Computed values

CuAuGa in I4mm by r²SCAN → real part of the relative permittivity at 633 nm -18, dielectric loss factor ε″ at 633 nm wavelength 10
MgNi6Ge6 in P6/mmm, no. 191 by r²SCAN → real part of the relative permittivity at 633 nm -0.96, dielectric loss factor ε″ at 633 nm wavelength 21